According to r2SCAN with HSE06 band edges, Va_Ta in Li2TaNbO6 (R3) (at the chemical potential limit most favorable to the defect) has a formation energy with Fermi level in mid gap of 5.33 eV.
At the HSE06 level, Sr2NBr (P63/mmc) shows a calculated least direct gap of 3.05 eV and a calculated band gap with spin-orbit coupling of 2.96 eV.